{"compound": "RbAg2TiCl8", "space_group": "P-1, No. 2", "method": "r2SCAN+rVV10", "hull distance [meV per atom]": 62, "E_coh per atom [eV per atom]": 3.30, "density of states at the Fermi level [per eV per atom]": 0.20, "Sommerfeld parameter γ from the bare DOS at EF [mJ/(mol K²)]": 5.6, "theoretical density [g/cm³]": 3.47}
{"compound": "RuAl8", "space_group": "I4/mmm, No. 139", "method": "DFT (r2SCAN)", "hull distance [meV per atom]": 94, "E_coh per atom [eV per atom]": 4.07, "density of states at the Fermi level [per eV per atom]": 0.42, "Sommerfeld parameter γ from the bare DOS at EF [mJ/(mol K²)]": 8.91, "theoretical density [g/cm³]": 3.84}
{"compound": "VMnAlB2", "space_group": "Amm2", "method": "DFT (r2SCAN)", "hull distance [meV per atom]": 81, "E_coh per atom [eV per atom]": 5.30, "density of states at the Fermi level [per eV per atom]": 0.53, "Sommerfeld parameter γ from the bare DOS at EF [mJ/(mol K²)]": 6.20, "theoretical density [g/cm³]": 5.15}
{"compound": "Li2Pd3Ge", "space_group": "P-3m1, No. 164", "method": "DFT (r2SCAN)", "hull distance [meV per atom]": 0.0, "E_coh per atom [eV per atom]": 3.79, "density of states at the Fermi level [per eV per atom]": 0.54, "Sommerfeld parameter γ from the bare DOS at EF [mJ/(mol K²)]": 7.56, "theoretical density [g/cm³]": 8.39}